First-principles data

ZnYF5 [C2/c]
functional: r2SCAN
modulus of rigidity (G): 35.0 GPa
Young's modulus E: 93.7 GPa
ν: 0.34
density ρ: 4.08 g/cm^3
bulk modulus under hydrostatic loading: 96.4 GPa
universal anisotropic index: 3.1

Mn4MoV [F-43m], neutral Vac_Mo, 24-atom supercell, referenced to the pure elements
functional: HSE06
remark: doubtful: it includes the strain energy of another functional's geometry
energy of formation: 3.7 eV

SnCuMg [F-43m]
functional: PBEsol + SOC
resistivity temperature coefficient α at 300 K: 0.36 % per K
electrical resistivity at 77 K: 0.93 μΩ-cm
electrical resistivity ρ at 300 K of a 8 nm wire oriented along the most favourable of the three axes: 18 μΩ-cm
current-weighted electron mean free path at 300 K: 19 nm
Drude relaxation time at 300 K: 18 fs
Wiedemann–Franz estimate of κe at T = 300 K: 130 W/(m·K)

Sr5O13P3 [P63/m], absolute temperature 300 K
functional: r2SCAN
frequency ω at which the normalized cumulative κL reaches 50%: 43 cm-1

ordered In0.5Ga0.5Bi [I-42d]
functional: r2SCAN
volume: 35 Å3/atom

Cu2SrF6 [C2/c]
functional: r2SCAN
density ρ: 4.50 g/cm^3
E_hull (compound itself excluded from the hull): 40 meV per atom
energy of cohesion: 4.26 eV atom⁻¹

PdCs2Br2F4 [I4/mmm]
functional: r2SCAN+rVV10 shifted to the HSE06 gap
ordinary-ray index of refraction at a wavelength of 589 nm: 1.86
refractive index at 589 nm for light polarized along c: 7.99

ordered Hf0.5Zr0.5Ti4Mn [P-1]
functional: r2SCAN+rVV10
density of states N(E) averaged over approximately EF ± 0.4 eV: 0.854 states/eV per atom